| Formula | Space group | System | Functional | Remark | Result |
|---|---|---|---|---|---|
| TeO3 | Pnnm | - | optPBE-vdW | - | lowest zone-centre optic mode frequency (negative when imaginary) 70.31 cm-1 |
| Cm(SO₄)F | Pnma, orthorhombic | - | r²SCAN | - | ⟨V_Bader⟩(Cm) 16.7 Å³; mean Bader atomic volume of sulfur 3.5 Å³; mean Bader atomic volume of oxygen 15.7 Å³; mean Bader atomic volume of fluorine 16.2 Å³ |
| RhSbS | P2₁3, cubic | - | r2SCAN with spin–orbit coupling | The undoped crystal's own electrons and holes change the coefficient by 10 μV/K or more up to 10¹⁸ per cm³ at 900 K, and the second set's often at heavier doping and lower temperature too. Those values hang on the gap, and on giving electrons and holes the same relaxation time. r2SCAN usually makes a gap too narrow. HSE06 gives these bands a gap of 1.43 eV | intrinsic Seebeck coefficient at 600 K 543 μV K⁻¹; intrinsic Seebeck coefficient at 900 K 294 μV K⁻¹ |
| Y₂MgSe₄ | Pnma, orthorhombic | - | r2SCAN+rVV10 shifted to the HSE06 gap | - | direct-transition absorption onset at α = 1 × 10⁴ cm⁻¹ 3.39 eV; calculated absorption edge offset above Eg 0.47 eV; direct-transition absorption onset at α = 10 × 10⁴ cm⁻¹ 3.72 eV; absorption coefficient at 589 nm from direct transitions 0.00 per μm; theoretical maximum power conversion efficiency of a 0.5 μm thick solar cell from direct absorption 2.1 % |
| Ba₃CaPu₂O₉ | P321, trigonal | - | r2SCAN+U | - | heat of formation -3.21 eV atom⁻¹ |
| Ba₃YN₃ | P2₁/c, monoclinic | - | r2SCAN+rVV10 | - | calculated direct band gap 1.16 eV |
| barium thiosilicate | Pnma, orthorhombic | - | r2SCAN+rVV10 shifted to the HSE06 gap | - | long-wavelength limit of the optical refractive index n∞ 2.21; high-frequency dielectric constant 4.89; RI at 589 nm 2.29; birefringence Δn at long wavelengths 0.045; optical birefringence at 589 nm 0.048; Abbe value 21 |
| Y₃Rh₉Sn₃Si₂ | P6̄2m, hexagonal | - | r²SCAN | metallic, and in good metals electrons carry most of the heat | K/G 2.14; vl 5.40 km s⁻¹; transverse sound velocity 2.90 km s⁻¹; average sound velocity 3.23 km s⁻¹; Debye temperature TD 375 K; amorphous limit of the lattice thermal conductivity 0.95 W/m·K |
| LiTlSrO3 | P21/m | - | r²SCAN | - | calculated direct band gap 1.89 eV; calculated Eg^SOC 1.68 eV |
| CaCrRh₂ | P4/mmm, tetragonal | - | PET-OMat-S (machine-learned potential) | - | lowest zone-centre optic mode frequency (negative when imaginary) 114.2 cm-1 |
| Ti3Cr5 | Im-3m | - | PBEsol+SOC | - | mean density of states in a window of roughly ±0.4 eV centred on EF 1.400 states/eV per atom; largest local spin magnetic moment μ_spin 0.633 μ_B; largest single-atom μ_orb (magnitude) 0.008 μ_B |
| Ba₂Y₃Si₂O₈F₅ | Pba2, orthorhombic | hole transport | r2SCAN with spin–orbit coupling | The holes are so heavy that they may hop rather than move in bands, which the calculation assumes | thermopower at 900 K for a doping level of 1e+18 cm⁻³ 793 μV K⁻¹; thermopower at 900 K for a doping level of 1e+19 cm⁻³ 595 μV K⁻¹; thermopower at 900 K for a doping level of 1e+20 cm⁻³ 396 μV K⁻¹; thermopower at 900 K for a doping level of 1e+21 cm⁻³ 195 μV K⁻¹ |